Formula  Symmetry  Theory  Result  observed
Pt$_{2}$RhCo$_{2}$  I4/mmm, #139  r2SCAN  E$_{form}$ -0.07 eV/atom  -
L-SbOF  Pnma, #62  HSE06  calculated E$_{g}$ 4.18 eV  -
Sn$_{3}$BaS$_{4}$  R3m, #160  r2SCAN+rVV10  mean atomic volume 27.4 A^3/atom  -
chlorargyrite (AgCl)  -  r2SCAN  E$_{form}$ -0.62 eV/atom  formation enthalpy -127 kJ/mol (298.15 K)